Computed values

CoNiAs₂ (P3̄m1) was studied in r2SCAN meta-GGA, where its unit cell volume (4 atoms) equals 55.16 Å³ and its volume per atom equals 13.79 Å³.
Within r2SCAN meta-GGA, Sc₂Ni₂Sn (P4/mbm) is found to have a unit cell volume of 168.3 Å³, a number of formula units Z of 2 and a volume per atom of 16.83 Å³.
Mg3Y4Bi (R-3m) was studied in PET-OMAD-S (machine-learned potential), where its unit cell volume (hexagonal axes) equals 636.9 Å³, its number of formula units Z equals 3 and its volume per atom equals 26.54 Å³.
Cd₃ZnO₄ (Cm) was studied in DFT-LDA, where its unit cell volume (16 atoms) equals 232.4 Å³.
VAu₄ (I4/m) was studied in GGA-PBE (remark: not the ground state), where its unit cell volume (10 atoms) equals 171.7 Å³ and its volume per atom equals 17.17 Å³.
Within r²SCAN+U, Fe₂W₃O₁₂ (Pc) is found to have a unit cell volume (34 atoms) of 472.9 Å³ and a volume per atom of 13.91 Å³.
Within optB88-vdW, defect chalcopyrite zinc selenogallate is found to have a unit cell volume (Z = 2) of 344.4 Å³.
In₄GaAs₅ (Imm2) was studied in PET-OMAD-S (machine-learned potential), where its unit cell volume equals 541.9 Å³, its number of formula units Z equals 2 and its volume per atom equals 27.10 Å³.
Cr3CoAs4 (P2/m) was studied in GGA-PBEsol, where its unit cell volume (Z = 1) equals 118.4 Å³.
IrIn₄ (Im3̄m) was studied in PET-OMat-S (machine-learned potential), where its unit cell volume equals 250.7 Å³, its number of formula units Z equals 2 and its volume per atom equals 25.07 Å³.
GeSi₃ (R3̄m) was studied in r2SCAN meta-GGA, where its unit cell volume (hexagonal axes) equals 497.8 Å³ and its number of atoms in the cell equals 24.
CdZnTe₂ (Pna2₁) was studied in r2SCAN meta-GGA, where its unit cell volume (16 atoms) equals 507.7 Å³ and its volume per atom equals 31.73 Å³.